DFT results

Calculations on LaSeCl [Pnma] with r²SCAN+rVV10 yield a bulk modulus of 71 GPa.
With r2SCAN, we obtain for CsOsF8 [P4/nmm] an E_form of -2.10 eV/atom.
Calculations on the barium ruthenium nitride Ba3RuN3 [Cmcm] with r2SCAN yield a barium 5p occupation number per atom of 5.9, an EF-referenced center of mass of the occupied Ba 5p partial DOS of -13.77 eV, a ruthenium 4d occupation number per atom of 6.5, an EF-referenced center of mass of the occupied Ru 4d partial DOS of -3.63 eV, a nitrogen 2p occupation number per atom of 4.3 and an EF-referenced center of mass of the occupied N 2p partial DOS of -3.42 eV.
With r2SCAN, we obtain for the potassium palladium sulfide KPd2S3 [R-3m] an E_form of -0.72 eV/atom.